First-principles data

Compound & Functional & Result \\
\hline
10^20.7 cm⁻³ Nb-doped MoS₂ from growth at 1100 °C and anion share 0.9 & VASP (PBEsol with hybrid band edges) & log₁₀ of the hole density in cm⁻³ 20.70; acceptor ionization energy 0.177 eV; dopant supersaturation 0.102 eV \\
10^17.5 cm⁻³ Mg-doped GaSe from growth at 600 °C and anion share 1 & VASP (PBEsol with hybrid band edges) & log₁₀ of the hole density in cm⁻³ 14.68; log₁₀ of the charge carried by compensating defects in e per cm³ 17.25; log₁₀ solid solubility (cm⁻³) 15.69 \\
GaSb, doped with 10^20.62 cm⁻³ Zn, grown at 700 °C with anion share 0.66 and 10^−1 bar of hydrogen, annealed at 400 °C & VASP (PBEsol) & log₁₀ of the hole density in cm⁻³ 20.62 \\
10^17.2 cm⁻³ Si-doped AlAs from growth at 900 °C and anion share 0.1 & VASP (PBEsol) & log₁₀ of the hole density in cm⁻³ 16.78; log₁₀ solid solubility (cm⁻³) 18.72; dopant supersaturation -0.368 eV \\